Simulation summary

[PET-OMAD-S (machine-learned potential)] fcc lanthanum: bulk modulus = 28 GPa; vs lab value: bulk modulus = 24.8 GPa (fcc)
[DFT-PBEsol] AgCuSn in R3m: bulk modulus = 90 GPa
[r2SCAN+rVV10] RbNaCrO4 in P63: bulk modulus = 28 GPa
[DFT-PBE] AlMo2Ti2C3 MAX phase: bulk modulus = 225 GPa
[DFT-r2SCAN] CoBeSi in Imm2: bulk modulus = 197 GPa
[PET-OMAD-S (machine-learned potential)] molybdenum monoarsenide (MoAs) in I4_1md: bulk modulus = 189 GPa
[DFT-PBEsol] rock-salt hafnium carbide in Fm-3m: bulk modulus = 255 GPa; vs lab value: bulk modulus = 242 GPa (B1 NaCl, 298 K)
[PET-OMAD-S (machine-learned potential)] HgBa in Pm-3m: bulk modulus = 27 GPa
[DFT-PBE] α-cobalt: bulk modulus = 215 GPa; vs lab value: bulk modulus = 190.4 GPa (hexagonal, single crystal, 298 K, Reuss value from single-crystal elastic constants)
[r2SCAN+rVV10] ReAgS4 in I222: bulk modulus = 20 GPa
[r2SCAN+rVV10] RuPo2 in P-31m: bulk modulus = 97 GPa
[DFT-r2SCAN] C14 FeBe2 in P63/mmc, no spin: bulk modulus = 197 GPa